Computed values

Crystal  Space group  System  Method  Remark  (2+/+) double donor level above the valence band [eV]  (2+/+) double donor level below the conduction band [eV]
Sr2Bi2O5  P2_1/m, monoclinic  Sr_Bi defect, Wyckoff position 2e at (0.62, 0.25, 0.04)  r²SCAN with HSE06 band edges  further charges may be stable  0.42  2.79